| compound | symmetry | system | method | calculated band gap [eV] |
|---|---|---|---|---|
| Li31MnO8SeCl15 | P4mm | - | PBE0 | 5.1 |
| Ni<sub>2</sub>CoMo | - | film with its surfaces parallel to the (001) planes, about 8 Å thick ({0001} on the underlying hexagonal axes) | DFT-PBEsol | 0.0 |
| tetragonal RbF<sub>2</sub> | I4/mmm, tetragonal | - | DFT-r2SCAN | 2.4 |
| tetragonal Ga<sub>2</sub>Au<sub>7</sub>CuSb<sub>2</sub> | I4/mmm, tetragonal | - | DFT-r2SCAN | 0.0 |